DFT results

At the HISS level, Cd2Sn2S3Se (Cm, #8) shows a cell volume V (16 atoms) of 404.4 Å³. According to optB88-vdW, BaSrLaRuO6 (R3, #146) has a unit cell volume (hexagonal axes) of 465.2 Å³ and a number of formula units Z of 3. According to r2SCAN+SOC, Rb2CuBi (Cmcm, #63) has a volume of the unit cell (16 atoms) of 608.3 Å³. At the SevenNet-l3i5 (machine-learned potential) level, HgZnSeTe (Pmm2, #25) shows a unit cell volume of 119.9 Å³ and a number of atoms in the cell of 4.